First-principles data

1. Na3TaS2Se2 [Fmm2]: GGA-PBEsol electron effective mass m* 1.48 m₀
2. C4 Hf2 Si1 Ti1 [P3m1]: r²SCAN electron effective mass m* 0.53 m₀
3. As2 Cd1 La1 Li1 [P3m1], biaxially strained by -0.75% in the (0001) plane: GGA-PBEsol electron effective mass m* 0.40 m₀
4. Ba3 Br2 O5 W1 [Cmcm]: r²SCAN electron effective mass m* 3.00 m₀
5. SrMgTi2N4 [P4mm]: r2SCAN-L (remark: doubtful) electron effective mass m* 0.33 m₀
6. Cu1 Li1 O4 Sr2 [P4/mmm]: r²SCAN electron effective mass m* 1.31 m₀
7. FeUBr6 [C2/m]: r2SCAN+U+rVV10 electron effective mass m* 11.00 m₀
8. Ag1 Ba2 Li1 P2 [C2/m]: r2SCAN+rVV10 (remark: doubtful) electron effective mass m* 0.40 m₀
9. lithium selenate (Li2SeO4) [P4122]: SOGGA electron effective mass m* 0.77 m₀
10. Br2 Cl1 Mg1 Tl1 [P4/mmm]: r2SCAN+rVV10 electron effective mass m* 0.35 m₀
11. MgZn4HgO6 [C2]: r2SCAN+D3(BJ)-ATM electron effective mass m* 0.20 m₀
12. Ag1 Cl6 Cs2 Y1 [Fm-3m]: r2SCAN+rVV10 electron effective mass m* 1.14 m₀
13. Al2Ti2O7 [C2/m]: AM05+U electron effective mass m* 1.71 m₀
14. Ca1 F5 Ti1 [Immm]: r²SCAN (remark: not the ground state; doubtful) electron effective mass m* 4.39 m₀
15. beta-RbCuC2: r²SCAN electron effective mass m* 0.48 m₀
16. cesium cyanide (CsCN) [Pmmn]: r²SCAN electron effective mass m* 0.96 m₀